Compound, Symmetry, Method, Result
PdNi7Ge4Si4, Pm, PET-MAD-S 1.6 (machine-learned potential), volume of the conventional unit cell 208.0 Å³; number of atoms in the cell 16
GeSi3, R3m, r2SCAN meta-GGA, volume of the conventional unit cell (hexagonal axes) 497.4 Å³; number of formula units Z 6
Ca2CuGe, Amm2, GGA-PBE, volume of the conventional unit cell (Z = 2) 203.5 Å³
chalcopyrite lithium aluminum telluride, -, r2SCAN meta-GGA, volume of the conventional unit cell (16 atoms) 482.7 Å³; volume per atom 30.17 Å³
Fe3Co2Ni, P4mm, PET-OMat-S (machine-learned potential), volume of the conventional unit cell 67.56 Å³; number of formula units Z 1
titanite-type CaSi2O5, C2/c, RPBE, volume of the conventional unit cell 340.5 Å³; number of atoms in the cell 32
CsH3P2O6, P-1, r2SCAN meta-GGA, volume of the conventional unit cell (24 atoms) 343.7 Å³
thulium antimonide, Fm-3m, r2SCAN meta-GGA, volume of the conventional unit cell (8 atoms) 228.3 Å³
K4AgCuSiF12, Immm, r²SCAN+U+rVV10, volume of the conventional unit cell (Z = 2) 554.8 Å³
Co5NiCu4, P3m1, r2SCAN meta-GGA, volume of the conventional unit cell 110.5 Å³; number of formula units Z 1
LaMg5Pd2, Immm, MS2, volume of the conventional unit cell (16 atoms) 349.3 Å³
FeCo5, P4/mmm, r2SCAN meta-GGA, volume of the conventional unit cell 65.87 Å³; number of atoms in the cell 6
BiSb2Te3, P-3m1, DFT-LDA, volume of the conventional unit cell 374.3 Å³; number of formula units Z 2; volume per atom 31.19 Å³
In3AlAs2P2, Pmm2, AM05, volume of the conventional unit cell (8 atoms) 203.7 Å³
HfZrTiPd4As4, Pm, r2SCAN meta-GGA, volume of the conventional unit cell (11 atoms) 193.1 Å³
Ga3Si5P2, R3m, r2SCAN meta-GGA, "volume of the conventional unit cell (hexagonal axes, Z = 6) 1231 Å³"